First-principles data

Q: What does DFT (PBEsol) give for CoGe (space group Pnma)?
A: The conventional cell volume is 101.4 Å³, the number of atoms in the cell is 8 and the volume per atom is 12.68 Å³.

Q: What does DFT (PBEsol) give for BaCuSe2 (space group P4/nmm, no. 129)?
A: The volume of the unit cell (Z = 2) is 195.2 Å³.

Task: estimate the DFT (PBEsol) result for NaLi2N9 (space group C2/m, no. 12).
Answer: unit cell volume (24 atoms) 284.7 Å³ and volume per atom 11.86 Å³

Q: What does HSE06+D3(BJ) give for HfNbSnS6 (space group R3, no. 146)?
A: The cell volume V (hexagonal axes, Z = 3) is 563.5 Å³.

Q: What does r2SCAN meta-GGA give for CoRh4ZnGa2 (space group P4/mmm, no. 123)?
A: The unit-cell volume is 106.1 Å³ and the number of formula units Z is 1.

Q: What does r2SCAN meta-GGA give for Ru2IrNiSi8 (space group P2/m, no. 10)?
A: The unit cell volume is 173.9 Å³ and the number of formula units Z is 1.

Task: estimate the r2SCAN meta-GGA result for Zn2PbSnTe4 (space group P2/m).
Answer: volume of the unit cell 225.5 Å³ and number of atoms in the cell 8

Q: What does PET-OMat-S (machine-learned potential) give for RuFe2Ni3 (space group P4/mmm, no. 123)?
A: The volume of the unit cell (Z = 1) is 70.04 Å³ and the volume per atom is 11.67 Å³.